First-principles data

Compound & Symmetry & Theory & Result \\
\hline
beta′-ZnAg & - & PBE & unit cell volume (Z = 1) 32.33 Å³; volume per atom 16.17 Å³ \\
Nb$_{2}$CaO$_{6}$ & #60 & B3LYP & unit cell volume 468.4 Å³; number of formula units Z 4; volume per atom 13.01 Å³ \\